Computed values

CrMo₂VO₆ (space group No. 146), under 2 GPa pressure; PBEsol+DMFT; largest local d moment surviving at long times in the paramagnet 0.413 Bohr magnetons; largest instantaneous d-shell magnetic moment 1.852 Bohr magnetons; quasiparticle mass renormalization 1.463
FeV₄Se₄ (space group No. 87); PBEsol+DMFT; largest local d moment surviving at long times in the paramagnet 1.777 Bohr magnetons; largest instantaneous d-shell magnetic moment 2.229 Bohr magnetons
Pd₃Pt₂Fe₄ (space group No. 12); PBEsol+DMFT; largest local d moment surviving at long times in the paramagnet 2.802 Bohr magnetons; largest instantaneous d-shell magnetic moment 2.952 Bohr magnetons
Al₄CuNiCo₂ (space group No. 123); PBEsol+DMFT; largest local d moment surviving at long times in the paramagnet 0.309 Bohr magnetons; largest instantaneous d-shell magnetic moment 1.340 Bohr magnetons
Mn₂TaHf (space group No. 225); PBEsol+DMFT; largest local d moment surviving at long times in the paramagnet 0.278 Bohr magnetons; largest instantaneous d-shell magnetic moment 1.836 Bohr magnetons; quasiparticle mass renormalization 1.330
L12 Pd₃V, Sn_{Pd} center, 1 out of 24; PBEsol+DMFT (remark: not the ground state); largest local d moment surviving at long times in the paramagnet 2.096 Bohr magnetons; largest instantaneous d-shell magnetic moment 2.622 Bohr magnetons
Co₅Ir₄, (110) slab, approx. thickness: 11 Å, orientation: {100} (parent cubic basis), substitution: Ni for outermost Co; PBEsol+DMFT; largest local d moment surviving at long times in the paramagnet 0.639 Bohr magnetons; largest instantaneous d-shell magnetic moment 1.560 Bohr magnetons; quasiparticle mass renormalization 1.597
CoIr₂Fe (space group No. 59), (001) biaxial strain, ε = -1%; PBEsol+DMFT; largest local d moment surviving at long times in the paramagnet 1.133 Bohr magnetons; largest instantaneous d-shell magnetic moment 2.085 Bohr magnetons; quasiparticle mass renormalization 1.875
FeMn₂Ti₃ (space group No. 123), (001) biaxial strain, ε = -3%; PBEsol+DMFT; largest local d moment surviving at long times in the paramagnet 0.361 Bohr magnetons; largest instantaneous d-shell magnetic moment 1.902 Bohr magnetons; quasiparticle mass renormalization 1.342
Pt10CoNi (space group P2/m); PBEsol+DMFT (remark: not the ground state); largest local d moment surviving at long times in the paramagnet 1.881 Bohr magnetons; largest instantaneous d-shell magnetic moment 2.017 Bohr magnetons
AgCo (space group No. 166), biaxially strained by +1.6% in the (0001) plane, cell otherwise fixed; PBEsol+DMFT; largest local d moment surviving at long times in the paramagnet 1.598 Bohr magnetons; largest instantaneous d-shell magnetic moment 1.856 Bohr magnetons
Y2Nb2CSi2 (space group C2/m); PBEsol+DMFT; largest local d moment surviving at long times in the paramagnet 0.119 Bohr magnetons; largest instantaneous d-shell magnetic moment 1.703 Bohr magnetons; quasiparticle mass renormalization 1.057
Mn₆Nb₇ (space group No. 166), (101̄1) surface, t_film = 4.2 Å; PBEsol+DMFT; largest local d moment surviving at long times in the paramagnet 3.405 Bohr magnetons; largest instantaneous d-shell magnetic moment 3.592 Bohr magnetons
Zr2PdAg3In2 (space group P-4m2); PBEsol+DMFT; largest local d moment surviving at long times in the paramagnet 0.000 Bohr magnetons; largest instantaneous d-shell magnetic moment 0.743 Bohr magnetons; quasiparticle mass renormalization 1.003
Mg3NiO4 (space group Pm-3m); PBEsol+DMFT; largest local d moment surviving at long times in the paramagnet 1.874 Bohr magnetons; largest instantaneous d-shell magnetic moment 1.906 Bohr magnetons
1T-VS₂, Te_{V} center, 25% Te doping; PBEsol+DMFT; largest local d moment surviving at long times in the paramagnet 0.953 Bohr magnetons; largest instantaneous d-shell magnetic moment 1.973 Bohr magnetons